Crystal; Symmetry; Theory; Result
Al; Fm-3m; CHGNet 0.3.0 (machine-learned potential); "unit cell volume 66.04 Å³; number of atoms in the cell 4"
Ag2AlGaO4; P2/m; SevenNet-l3i5 (machine-learned potential); "unit cell volume 95.69 Å³; number of formula units Z 1; volume per atom 11.96 Å³"
GaInSSe; P-6m2; r2SCAN+D4+SOC; "unit cell volume 205.4 Å³; number of atoms in the cell 8"
MnNb3S6; P3m1; r2SCAN+rVV10; "unit cell volume (Z = 1) 180.7 Å³; volume per atom 18.07 Å³"